- tetragonal ZrRuCoSi₂ (space group I4̄m2, tetragonal): r²SCAN volume of the unit cell 144.5 Å³, number of atoms in the cell 10
- hexagonal BaSi₂ (space group P6/mmm, hexagonal): r²SCAN volume of the unit cell (3 atoms) 75.10 Å³
- orthorhombic Sr₂FeAuS₄ (space group Pmc2₁, orthorhombic): r²SCAN volume of the unit cell (16 atoms) 416.0 Å³
- Ba3SnO (space group P63/mmc): r²SCAN volume of the unit cell (Z = 4) 657.4 Å³, volume per atom 32.87 Å³
- ReAgF6 (space group R-3): PBEsol volume of the unit cell (hexagonal axes, 24 atoms) 368.6 Å³
- rhombohedral Sn₃Ge₂SiN₈ (space group R3m, rhombohedral): HSE06 volume of the unit cell (hexagonal axes) 465.5 Å³, number of formula units Z 3
- triclinic SnSi₃Sb₄S₄ (space group P1, triclinic): PET-OMat-S+D3(BJ) (machine-learned potential) volume of the unit cell 315.1 Å³, number of formula units Z 1
- tetragonal Co₃CuAl₄ (space group P4/mmm, tetragonal): r²SCAN volume of the unit cell 94.16 Å³, number of atoms in the cell 8
- orthorhombic Sb₂TeS₅ (space group Pmmn, orthorhombic): r2SCAN+rVV10 volume of the unit cell 424.2 Å³, number of atoms in the cell 16, volume per atom 26.51 Å³
- monoclinic Sr₂Ca₄TeSeS₄ (space group C2, monoclinic): PBEsol volume of the unit cell 616.8 Å³, number of atoms in the cell 24
- cubic HgF₂: PET-OMAD-S (machine-learned potential) volume of the unit cell (Z = 4) 169.5 Å³, volume per atom 14.12 Å³
- trigonal ZrTaCN (space group P3m1, trigonal): PBE volume of the unit cell 46.79 Å³, number of formula units Z 1